First-principles data

r²SCAN run on ZrVO4F (space group C2/m) finished: centre of the most intense infrared absorption band = 709 cm^-1, band strength A of the most intense IR absorption = 2111 km/mol, ΣI_IR = 9162 km/mol, largest ωLO among the polar modes = 1070 cm^-1